| formula | space group | case | method | remark | result | experimental value |
|---|---|---|---|---|---|---|
| VIr₅Al₄ | P4/mmm, No. 123 | - | r²SCAN | - | states at the Fermi level per eV per atom of its element (V 3d) 0.86; states at the Fermi level per eV per atom of its element (Ir 5d) 0.17; states at the Fermi level per eV per atom of its element (Al 3p) 0.049 | - |
| Nb2PtS6 | C2/m | - | r2SCAN+rVV10 | - | states at the Fermi level per eV per atom of its element (Pt 5d) 0.13; states at the Fermi level per eV per atom of its element (Nb 4d) 0.24; states at the Fermi level per eV per atom of its element (S 3p) 0.071 | - |
| cadmium hexafluorozirconate | Fm3̄m, No. 225 | free carriers (electrons) | HSE06+SOC | - | highest power factor over relaxation time (300 K) 3.4 ×10¹⁰ W/(m K² s); highest power factor over relaxation time (600 K) 9.9 ×10¹⁰ W/(m K² s); highest power factor over relaxation time (900 K) 19 ×10¹⁰ W/(m K² s) | - |
| non-crystalline lanthanum tantalum aluminum hafnium oxide (Ta/(La+Ta+Al+Hf) = 0.27, Al/(La+Ta+Al+Hf) = 0.15, Hf/(La+Ta+Al+Hf) = 0.05) | - | - | r2SCAN+rVV10 | a learned potential made the glass; this method failed its lab check; its conductivities tend to be low | Allen-Feldman thermal conductivity (600 K) 0.798 W/(m K) | - |
| Sr₄AlTaO₈ | Cmmm, No. 65 | - | r²SCAN | - | quadrupole coupling size (Ta) 763 MHz; highest NQR line (Ta) 163 MHz | - |
| CuAl2-type iron digermanide | - | -2.4% axial strain in the [001] direction | GGA-PBEsol | - | density of states within about 0.2 eV of the Fermi level 0.447 states/eV per atom; spin polarisation near the Fermi level -25.21 %; largest spin moment on one atom 1.211 μB; energy relative to the unstrained cell 6.935 meV/atom; uniaxial stress, positive in tension -6.970 GPa | unstrained FeGe2 (I4/mcm): ordered moment = 1 μB (for Fe, 4.2 K, approximate) |
| RbCaAs | P4/nmm, No. 129 | for T = 600 K | r2SCAN+rVV10 | - | median speed (heat carriers along the best direction) 1.4 km/s; median lifetime (heat carriers along the best direction) 1.3 ps | - |
| sodium iodate | Pnma, No. 62 | valence-band holes | r2SCAN+SOC | - | Seebeck coefficient at 600 K (doping 1e+18 per cm³) 762 μV/K; Seebeck coefficient at 600 K (doping 1e+19 per cm³) 564 μV/K; Seebeck coefficient at 600 K (doping 1e+20 per cm³) 367 μV/K; Seebeck coefficient at 600 K (doping 1e+21 per cm³) 182 μV/K | - |
| KHfS2F | P21/m | Pm on K's site, in the growth that favours it most | r2SCAN with HSE06 band edges | further charges may be stable | formation energy with Fermi level in mid gap -0.31 eV | - |
| half-Heusler YPdSb | F4̄3m, No. 216 | - | r²SCAN | - | shear modulus 47.6 GPa; Young's modulus 123 GPa; Poisson ratio 0.29; density 7.41 g/cm³; hydrostatic bulk modulus 95.6 GPa; universal anisotropy index 0.02 | - |
| non-crystalline Si₂N₂O | - | substitutional C impurity at the Si site, site-averaged | r²SCAN | the same calculation in HSE06 failed its lab check in oxides; a learned potential made the glass | transition level above valence band (+1/0) 0.09 eV; transition level above valence band (0/-1) 2.74 eV; transition level above valence band (-1/-2) 2.06 eV; transition level above valence band (0/-2) 2.40 eV | - |
| CsFe₂Br₈ | C2/m, No. 12 | - | r2SCAN+U+rVV10 | - | formation energy -0.8 eV/atom | - |
| BaBePH | P3m1, No. 156 | (112̄0) surface, 13.9 Å thick | HISS | - | computed band gap 2.4 eV | - |
| ZrPtIn₂ | P4/mmm, No. 123 | - | PET-OMat-S (machine-learned potential) | - | volume 20 Å³/atom | - |
| La₂MgRh₂ | Immm, No. 71 | - | r²SCAN | - | quadrupole coupling size (Mg) 13.9 MHz; highest NQR line (Mg) 3.99 MHz; field gradient Vzz (Rh) -9.42 ×10²¹ V/m²; field gradient's asymmetry (Rh) 0.97 | - |
| non-crystalline In₂O₃ | - | substitutional Se impurity at the O site, site-averaged | HSE | this method failed its lab check; a learned potential made the glass | transition level above valence band (+1/0) 1.28 eV; transition level below conduction band (+1/0) 0.85 eV; transition level above valence band (+2/0) 1.86 eV; transition level below conduction band (+2/0) 0.26 eV | - |